compound; space group; method; remark; result
Co2FeGa4; I4/mmm; r2SCAN meta-GGA; -; "calculated density 8.09 g/cm^3; decomposition energy (negative if stable) 78 meV atom⁻¹; E_coh per atom 3.76 eV atom⁻¹; density of states at the Fermi energy 0.30 per eV per atom"
GeSiTe3; P-31m; r2SCAN+D4; -; "calculated density 5.49 g/cm^3; decomposition energy (negative if stable) 15 meV atom⁻¹; density of states at the Fermi energy 0.47 per eV per atom"
FeO6Sb2; P42/mnm; r2SCAN meta-GGA; -; "calculated density 6.36 g/cm^3; decomposition energy (negative if stable) 16 meV atom⁻¹; E_coh per atom 4.53 eV atom⁻¹; density of states at the Fermi energy 0.18 per eV per atom"
NTi4; C2/m; r2SCAN meta-GGA; -; "calculated density 4.71 g/cm^3; decomposition energy (negative if stable) 14 meV atom⁻¹; E_coh per atom 5.57 eV atom⁻¹; density of states at the Fermi energy 0.48 per eV per atom"
a-Te58Si22S20; -; r2SCAN+rVV10; a learned potential made the glass; "mass density (ρ) 4.232 g/cm^3; elastic modulus 15.6 GPa; mean coordination number 2.46; avg. bond length 2.479 Å; energy of formation from the elements -0.141 eV atom⁻¹"
a-As39Te33Se28; -; r2SCAN+rVV10; a learned potential made the glass; "mass density (ρ) 4.996 g/cm^3; elastic modulus 18.627 GPa; mean coordination number 2.423; avg. bond length 2.555 Å; energy of formation from the elements 0.047 eV atom⁻¹"
Ag2SiTe3; Cmc21; r2SCAN+rVV10; -; "calculated density 5.80 g/cm^3; decomposition energy (negative if stable) 22 meV atom⁻¹; E_coh per atom 3.17 eV atom⁻¹"
BaCo2Rh2Sn4Sr; Imma; r2SCAN meta-GGA; -; "calculated density 7.824 g/cm^3; average distance from each atom to its closest neighbor 2.769 Å; a 6.430 Å; b-axis lattice constant 6.448 Å; lattice parameter c 20.96 Å; mean interatomic distance between barium and its 18 nearest neighbouring atoms 3.528 Å"
CoNi2Sc8; C2/m; r2SCAN+rVV10; -; "calculated density 4.21 g/cm^3; decomposition energy (negative if stable) 2 meV atom⁻¹; E_coh per atom 4.64 eV atom⁻¹; density of states at the Fermi energy 0.80 per eV per atom"
Pd13Se2; P-1; r2SCAN meta-GGA; -; "calculated density 11.04 g/cm^3; decomposition energy (negative if stable) 39 meV atom⁻¹; E_coh per atom 3.97 eV atom⁻¹; density of states at the Fermi energy 0.81 per eV per atom"
Pb2ZrTiO6; P4mm; r2SCAN meta-GGA; -; calculated density 7.88 g/cm^3
CuSi2Y; P21/m; r2SCAN meta-GGA; -; calculated density 5.14 g/cm^3